{"formula": "Au1 La2 O2", "sg": "I4/mmm", "xc": "r²SCAN", "unscreened plasma energy of the conduction electrons [eV]": 3.24, "minimum Drude plasma frequency over polarization directions [eV]": 0.46, "lowest plasmon energy [eV]": 1.67, "photon-energy span of the clear window above the plasmon [eV]": 0.24, "solar absorptance α_s (opaque) [%]": 65, "visible light transmission (VLT) through a 10 nm film [%]": 84}
{"formula": "Li2 O6 Pb1 Rh2", "sg": "C2/m", "xc": "r²SCAN", "electron effective mass along an axis tilted 7 degrees from [10−1] [m_e]": 0.79, "electron m* (∥ b) [m_e]": 0.80, "electron effective mass along an axis tilted 11 degrees from [101] [m_e]": 1.1}